Calculated properties

Zn6IrNiSr2 (R-3m) by r2SCAN => states at Fermi level with spin-orbit coupling 0.39 per eV per atom
ScTi6Sn4 (R-3m) by r2SCAN => states at Fermi level with spin-orbit coupling 0.71 per eV per atom
Au5Sn7 (C2/m) by r2SCAN => states at Fermi level with spin-orbit coupling 0.38 per eV per atom
BaIr2In9 (P6/mmm) by r2SCAN => states at Fermi level with spin-orbit coupling 0.16 per eV per atom
Sn2Pd5La (Immm) by r2SCAN => states at Fermi level with spin-orbit coupling 0.49 per eV per atom
Ta10Al6B (P-31m) by r2SCAN => states at Fermi level with spin-orbit coupling 0.56 per eV per atom, cohesive energy with spin-orbit coupling 6.41 eV/atom
SnIn2Au3 (Immm) by r2SCAN => states at Fermi level with spin-orbit coupling 0.36 per eV per atom
In5MnHf (P4/mmm) by r2SCAN => states at Fermi level with spin-orbit coupling 0.34 per eV per atom
MnP-type platinum monogermanide by r2SCAN => states at Fermi level with spin-orbit coupling 0.25 per eV per atom
WNbTa2B4 (Amm2) by r2SCAN => states at Fermi level with spin-orbit coupling 0.28 per eV per atom, cohesive energy with spin-orbit coupling 7.48 eV/atom
Pt8NbTa2 (C2/m) by r2SCAN => states at Fermi level with spin-orbit coupling 0.38 per eV per atom, cohesive energy with spin-orbit coupling 6.37 eV/atom
Au9Pd2Ca3 (Immm) by r2SCAN => states at Fermi level with spin-orbit coupling 0.34 per eV per atom
CuTl2Br3Cl (Immm) by r2SCAN+rVV10 => states at Fermi level with spin-orbit coupling 0.16 per eV per atom
PtPd2W (P4mm) by r2SCAN => states at Fermi level with spin-orbit coupling 0.76 per eV per atom
InPtMg (F-43m) by r2SCAN => states at Fermi level with spin-orbit coupling 0.43 per eV per atom
Nb6RuAu (Pm-3) by r2SCAN => states at Fermi level with spin-orbit coupling 0.63 per eV per atom